Computed values

[PET-OMat-S (machine-learned potential)] In2Al2N3As [Cmm2]: unit-cell volume (Z = 2) = 253.7 Å³, volume per atom = 15.86 Å³
[PBE] Pb2SeSO6 [Pm]: unit-cell volume (10 atoms) = 161.5 Å³
[PET-OMAD-S (machine-learned potential)] RuCuAl4 [P4/mmm]: unit-cell volume (Z = 1) = 97.77 Å³
[PBEsol] Au8AgIn2 [Immm]: unit-cell volume = 405.7 Å³, number of formula units Z = 2, volume per atom = 18.44 Å³
[PBEsol] Li2BaMgP2O8 [P-3m1]: unit-cell volume (Z = 1) = 165.3 Å³, volume per atom = 11.81 Å³
[r²SCAN] Ga4GeSb2Se [I-42m]: unit-cell volume (16 atoms) = 421.3 Å³
[r2SCAN+rVV10] Cu2MoSe4 [P-42m]: unit-cell volume (Z = 1) = 166.2 Å³, volume per atom = 23.75 Å³
[r²SCAN] trilithium hexafluoroferrate [R-3]: unit-cell volume (hexagonal axes) = 621.0 Å³, number of atoms in the cell = 60, volume per atom = 10.35 Å³